First-principles data

Formula; Space group; Functional; Result
NbRuCo; Imma; r2SCAN meta-GGA; unit cell volume (Z = 4) 167.1 Å³
Si13As9; P2/m; r2SCAN meta-GGA; unit cell volume (44 atoms) 1157 Å³
GeSi4; R-3m; r2SCAN meta-GGA; "unit cell volume (hexagonal axes) 618.4 Å³; number of formula units Z 6; volume per atom 20.61 Å³"
InAlB2P4; P3m1; GGA-PBEsol; "unit cell volume (8 atoms) 133.5 Å³; volume per atom 16.69 Å³"
V4CrS4; I4/m; r2SCAN meta-GGA; unit cell volume (18 atoms) 249.1 Å³
YMnC2; Pnma; r2SCAN meta-GGA; "unit cell volume 191.5 Å³; number of atoms in the cell 16"
TaNb2; Cmmm; r2SCAN meta-GGA; unit cell volume (12 atoms) 216.5 Å³
Au3Ni2In; P-6m2; r2SCAN meta-GGA; "unit cell volume 95.34 Å³; number of formula units Z 1"
WFeGe; F-43m; r2SCAN+rVV10; "unit cell volume 173.3 Å³; number of atoms in the cell 12; volume per atom 14.44 Å³"
PtAuIn3; P2/m; PET-OMat-S (machine-learned potential); unit cell volume (10 atoms) 221.5 Å³
HfAu4; Fmmm; HSE06 hybrid DFT; "unit cell volume 363.7 Å³; number of formula units Z 4; volume per atom 18.19 Å³"
CuPS4; P-1; rVV10; unit cell volume (Z = 2) 288.9 Å³
θ-tantalum nitride; P-6m2; r2SCAN meta-GGA; "unit cell volume 21.54 Å³; number of atoms in the cell 2"
CuAl5S8 thiospinel; -; r2SCAN meta-GGA; "unit cell volume 986.7 Å³; number of atoms in the cell 56"
Cu; Fm-3m; r2SCAN meta-GGA; unit cell volume (4 atoms) 45.78 Å³
copper peroxide; Cmcm; DFT-LDA; "unit cell volume 105.0 Å³; number of atoms in the cell 12"
CaSrTi2O6; P4/mmm; r2SCAN meta-GGA; "unit cell volume 117.4 Å³; number of formula units Z 1"
La2FeRu2Ni; C2/m; r2SCAN meta-GGA; "unit cell volume 216.7 Å³; number of formula units Z 2; volume per atom 18.06 Å³"
Sc3Cu4Sn4; Immm; r2SCAN meta-GGA; "unit cell volume 414.5 Å³; number of atoms in the cell 22; volume per atom 18.84 Å³"
MnVPt6Ni; Fmm2; PET-OMat-S (machine-learned potential); "unit cell volume 525.5 Å³; number of atoms in the cell 36"
RuCuZn2; P4/mmm; HSE06 hybrid DFT; "unit cell volume 52.51 Å³; number of formula units Z 1; volume per atom 13.13 Å³"
RbAu3P6; P2/m; r2SCAN meta-GGA; "unit cell volume 236.8 Å³; number of formula units Z 1"
Sc3AlN4; C2/m; GGA-PBEsol; "unit cell volume 336.9 Å³; number of formula units Z 4"
CaZnAsH; P4/nmm; r2SCAN meta-GGA; unit cell volume (Z = 2) 134.6 Å³